## Bi3NbO5 in P21/c
r²SCAN+rVV10 results
unit cell volume (Z = 8): 1239 Å³

## ordered Hg0.8Zn0.2Se in #160
r²SCANh results
unit-cell volume (hexagonal axes, 30 atoms): 837.0 Å³
volume per atom: 27.90 Å³

## BaB2O2F4 in P21/c
r²SCAN results
cell volume (Z = 2): 259.6 Å³
volume per atom: 14.42 Å³

## Ba2Zr3O8 in #12
MACE-MPA-0 (machine-learned potential) results
unit cell volume: 448.2 Å³
number of atoms in the cell: 26

## Er2ZnGe3 in #69
r²SCAN results
unit cell volume: 960.0 Å³
number of atoms in the cell: 48

## CdSc2Te4 in #227
r²SCAN+rVV10 results
unit cell volume (Z = 8): 1777 Å³
volume per atom: 31.74 Å³

## Zn5Ga2Al12 in #71
r²SCAN results
unit cell volume: 618.3 Å³
number of formula units Z: 2

## C10H15ClN4OSZn in #2
r²SCAN+rVV10 results
unit cell volume: 636.9 Å³
number of atoms in the cell: 66
volume per atom: 9.650 Å³

## ZrSnSe4 in #2
vdW-DF2 results
unit cell volume (6 atoms): 176.7 Å³
volume per atom: 29.45 Å³

## TiGeO4 in #65
LDA+U results
volume of the conventional unit cell: 119.1 Å³
number of formula units Z: 2
volume per atom: 9.925 Å³

## NaRuF6 in #149
HSE results
cell volume V (Z = 1): 120.7 Å³

## WS2 in #194
SevenNet-0+D3(BJ) (machine-learned potential) results
volume of the unit cell (6 atoms): 104.2 Å³
volume per atom: 17.36 Å³

## CsMnSbSe3 in #36
r²SCAN+rVV10 results
cell volume: 734.9 Å³
number of formula units Z: 4
volume per atom: 30.62 Å³

## V2FePt3 in Cmmm
r²SCAN results
unit-cell volume (12 atoms): 170.8 Å³

## Pb2OSe in #62
r²SCAN results
cell volume (Z = 4): 399.7 Å³

## ordered W0.5Mo0.5O3 in #99
WC results
unit cell volume (8 atoms): 112.2 Å³

## Ni2InSb in Pmn21
LDA results
unit cell volume (8 atoms): 125.1 Å³

## Cd2BeS2Se in #44
r²SCAN results
conventional cell volume (Z = 2): 267.3 Å³
volume per atom: 22.27 Å³

## simple cubic Bi
LDA results
unit cell volume (1 atom): 33.15 Å³

## Ta2NbBi in #123
r²SCAN+rVV10 results
conventional cell volume: 435.8 Å³
number of atoms in the cell: 20
volume per atom: 21.79 Å³

## B2 LuZn in #221
LDA results
cell volume: 38.55 Å³
number of atoms in the cell: 2

## InGa3AsSb3 in #160
GGA-PBE results
conventional cell volume (hexagonal axes): 715.9 Å³
number of formula units Z: 3

## Ba2P in #225
r²SCAN results
unit cell volume (12 atoms): 454.4 Å³

## Sr3Cr2O8 in R-3m
r²SCAN0 results
cell volume V (hexagonal axes): 531.6 Å³
number of atoms in the cell: 39

## alpha-Ga2O3
MACE-MPA-0 (machine-learned potential) results
unit cell volume (hexagonal axes): 298.8 Å³
number of formula units Z: 6
volume per atom: 9.960 Å³

## YTa2Ru3 in #123
r²SCAN results
unit-cell volume: 103.4 Å³
number of formula units Z: 1
volume per atom: 17.24 Å³

## MgCd2Tl in #139
r²SCAN results
cell volume V: 184.9 Å³
number of formula units Z: 2

## ordered PIBr in #2
rev-vdW-DF2 results
cell volume V: 199.1 Å³
number of atoms in the cell: 6
volume per atom: 33.19 Å³

## AuHgS in #12
r²SCAN results
unit cell volume: 299.5 Å³
number of atoms in the cell: 12

## Ag3AsO3 in #161
GGA-PBEsol results
volume of the unit cell (hexagonal axes): 580.3 Å³
number of formula units Z: 6
volume per atom: 13.82 Å³

## ordered In0.25Ga0.75P0.25Sb0.75 in #156
GGA-PBEsol results
unit cell volume: 222.3 Å³
number of atoms in the cell: 8

## AgCuAl2 in #99
MACE-MPA-0 (machine-learned potential) results
volume of the unit cell (4 atoms): 61.08 Å³
volume per atom: 15.27 Å³